Within PBEsol, Zn₃CaTe₄ (space group No. 115) is found to have a cell volume V (8 atoms) of 249.0 Å³.
Within r2SCAN, LiAuCs₄As₂ (space group No. 12) is found to have a conventional cell volume (Z = 2) of 586.3 Å³ and a volume per atom of 36.64 Å³.
Within r2SCAN, Fe₃Pt₂Co₃ (space group No. 166) is found to have a volume of the unit cell (hexagonal axes) of 306.3 Å³ and a number of formula units Z of 3.
CaAuF5 (space group P-1) was studied in optPBE-vdW, where its unit-cell volume (7 atoms) equals 121.0 Å³.